DFT results

BeZnSi2P4 (I-4, tetragonal) by r2SCAN (remark: without LO-TO splitting) → highest zone-center phonon 558 cm⁻¹
TaVO4 (Cmmm, orthorhombic) by r²SCAN+U (remark: without LO-TO splitting) → highest zone-center phonon 818 cm⁻¹
Ra2ZrSnO6 (Fm-3m, cubic) by PBEsol (remark: without LO-TO splitting) → highest zone-center phonon 730 cm⁻¹
Y2AsN (P4/mmm, tetragonal), at a pressure of 5 GPa by MACE-MPA-0 (machine-learned potential) (remark: without LO-TO splitting) → highest zone-center phonon 301 cm⁻¹
Mn2FeSn (F-43m) by HSE03 (remark: without LO-TO splitting) → highest zone-center phonon 197 cm⁻¹
MoPd5Si4 (P4/mmm) by r2SCAN (remark: without LO-TO splitting) → highest zone-center phonon 303 cm⁻¹
EuMn2P2 (P-3m1) by PET-OMat-S (machine-learned potential) (remark: without LO-TO splitting) → highest zone-center phonon 364 cm⁻¹
Nb3Au (Pm-3n, cubic), +3% (111) biaxial strain by PBEsol (remark: without LO-TO splitting) → highest zone-center phonon 232 cm⁻¹